Q: What does r²SCAN+rVV10 and r²SCAN give for GeSb<sub>2</sub>Te<sub>4</sub> [R3m]?
A: The max. thickness-shear k² is 2.9 %, the largest thin-film piezoelectric coefficient e<sub>31</sub>,f is 0.80 C/m2 and the max. energy harvesting FoM is 0.6 GPa.

Q: What does DFT (r2SCAN) give for CuGaSiSe<sub>4</sub> [I-4]?
A: The max. thickness-shear k² is 0.2 %, the largest thin-film piezoelectric coefficient e<sub>31</sub>,f is 0.12 C/m2 and the max. energy harvesting FoM is 0.16 GPa.